r2SCAN run on Sr2AuZn (space group P2_1/m) finished: permittivity at 633 nm (ε1) = -8.7, permittivity at 633 nm (ε2) = 6.8
r2SCAN run on NiGaAl4 (space group I4_1/amd) finished: permittivity at 633 nm (ε1) = 18, permittivity at 633 nm (ε2) = 14
r2SCAN run on Sr2NiPdIn4 (space group Amm2) finished: permittivity at 633 nm (ε1) = -1.1, permittivity at 633 nm (ε2) = 15
r²SCAN+rVV10 run on Ba2Y2Bi2S (space group I4/mmm) finished: permittivity at 633 nm (ε1) = 7.5, permittivity at 633 nm (ε2) = 9.5
r2SCAN run on CaHgSn (space group P6_3mc) finished: permittivity at 633 nm (ε1) = 24, permittivity at 633 nm (ε2) = 38
r2SCAN run on Ti2CoNi (space group P4/mmm) finished: permittivity at 633 nm (ε1) = 4.4, permittivity at 633 nm (ε2) = 14
r²SCAN+rVV10 run on AuSb5 (space group C2/m) finished: permittivity at 633 nm (ε1) = -36, permittivity at 633 nm (ε2) = 18
r2SCAN run on Mg3Ag4Sn2 (space group C2/m) finished: permittivity at 633 nm (ε1) = -6.6, permittivity at 633 nm (ε2) = 26
r²SCAN+rVV10 run on K2InSb (space group Pbcm) finished: permittivity at 633 nm (ε1) = 9.4, permittivity at 633 nm (ε2) = 7.6
r2SCAN run on Zr5Ru4Ga (space group P4/mmm) finished: permittivity at 633 nm (ε1) = 4.6, permittivity at 633 nm (ε2) = 27
r2SCAN run on TaZnGa2 (space group P4/mmm) finished: permittivity at 633 nm (ε1) = -4.6, permittivity at 633 nm (ε2) = 13